Computed values

With r2SCAN, we obtain for Be3Pt2Se5 [I-4m2] a total magnetic moment of 0.00 μB per formula unit.
Calculations on Cs3OCl [Pnma] with r2SCAN yield a net moment of 0.00 μB per formula unit.
Calculations on tetragonal Fe2B [I4/mcm] with vdW-DF2 yield a magnetic moment per formula unit of 3.77 μB.
Calculations on C2H6MnO6P2 [P-1] with r2SCAN+rVV10 yield a total spin moment per formula unit of 5.00 μB.
With r2SCAN, we obtain for Sc3TaMn8 [P1, #1] a magnetic moment per formula unit of 0.18 μB.
Calculations on SrGaN [P4/nmm, #129] with r2SCAN yield a total spin moment of 0.00 μB per formula unit.
With r2SCAN, we obtain for La3Y5Pd4 [P4/mmm, #123] a net magnetic moment of 0.00 μB per formula unit.
With MS0, we obtain for CoAu7Si2 [I4/mmm, #139] (remark: doubtful: the run may have ended in a false, metastable or unconverged electronic or spin state; another spin order may be lower) a net magnetic moment of 2.10 μB/formula unit.